DFT results

[r²SCAN] rhombohedral perovskite BiAlO₃, (011̄2) surface plane: E_surf = 0.9 J m⁻²
[r²SCAN-L] Ni5Al3 (Pbam), (100) surface, 7.4 Å film (remark: doubtful: it includes the strain energy of another functional's geometry): E_surf = 2.2 J m⁻²
[r²SCAN+rVV10] MoTc (P3̄m1, No. 164), (112̄1) surface plane: E_surf = 3.4 J m⁻²
[r²SCAN] Y2Sc4SiS5 (C2/m), (10-1) surface: E_surf = 0.7 J m⁻²
[r²SCAN] WTiSiC₃ (P3m1, No. 156), (112̄0) surface plane, d_slab = 6.3 Å: E_surf = 2.0 J m⁻²
[PBEsol] hexagonal Mn₅Ge₃ (P6₃/mcm, No. 193), (112̄2) surface plane: E_surf = 1.7 J m⁻²
[r²SCAN] MgGaAlO₄ (Imma, No. 74), (0 0 1) surface plane (remark: may be polar): E_surf = 2.3 J m⁻²
[r²SCAN] Fe₄RhAl₂ (R3̄m, No. 166), (011̄8) surface plane: E_surf = 2.2 J m⁻²
[r²SCAN] Sr₂MgHfO₅ (Ima2, No. 46), (0 1 0) surface plane: E_surf = 1.2 J m⁻²
[PBEsol] Ti2Fe4GeSi (P4/mmm), (110) surface, no spin: E_surf = 3.3 J m⁻²
[r²SCAN+rVV10] scandium oxysulphide (P6₃/mmc, No. 194), (0001) surface plane: E_surf = 1.2 J m⁻²
[r²SCAN] sodalite-type Sr₄Al₆O₁₂Se, (1 1 0) surface plane: E_surf = 1.3 J m⁻²